Calculated properties

Crystal, Space group, Method, Result
CaAg2GeSe4, #23, r2SCAN+rVV10, V_zz(Ag) 12.2 ×10²¹ V/m²; quadrupole asymmetry parameter for silver 0.92; V_zz(Ca) -2.37 ×10²¹ V/m²; quadrupole asymmetry parameter for calcium 0.02; abs(C_Q) for Ca 2.34 MHz; highest-frequency Ca NQR line 0.501 MHz
La-Mg-Ag-Al compound LaMgAg2Al2, #164, DFT (r2SCAN), V_zz(La) -3.21 ×10²¹ V/m²; quadrupole asymmetry parameter for lanthanum 0.00; abs(C_Q) for La 16.0 MHz; highest-frequency La NQR line 3.43 MHz; V_zz(Mg) -0.15 ×10²¹ V/m²; quadrupole asymmetry parameter for magnesium 0.00